Ba₃Si₂As₄ (C2/c), n-type carriers by HSE06 + SOC => Seebeck coefficient at 900 K (doping 1e+18 per cm³) -611 μV/K, Seebeck coefficient at 900 K (doping 1e+19 per cm³) -415 μV/K, Seebeck coefficient at 900 K (doping 1e+20 per cm³) -232 μV/K, Seebeck coefficient at 900 K (doping 1e+21 per cm³) -82 μV/K